* Sr6TiRu2O12 in C2/m: r²SCAN bulk over shear modulus 1.81, longitudinal sound speed 6.64 km/s, transverse sound speed 3.75 km/s, mean sound speed 4.17 km/s, Debye temperature 519 K, minimum lattice thermal conductivity 1.4 W/(m K)
* La2Pt6Al in P-3m1: r²SCAN shear modulus 47.1 GPa, Young's modulus 128 GPa, Poisson ratio 0.36, density 14.3 g/cm³, hydrostatic bulk modulus 152 GPa, universal anisotropy index 0.89
* CaMnBr6 in C2: r2SCAN+rVV10 mean electron mass 1.16 electron masses
* HgGeS in P2_1/m: r2SCAN+rVV10 energy of formation -0.12 eV per atom